r2SCAN+rVV10 run on triclinic C28H30MnN6O8S2 (P-1) finished: magnetic moment on the manganese atom = 4.18 μB
r2SCAN run on tetragonal MnCrN2 (I-42d) finished: magnetic moment on the nitrogen atom = -0.07 μB